Simulation summary

- Sr2BiCl (R-3m, rhombohedral): optB88-vdW calculated smallest direct gap 0.578 eV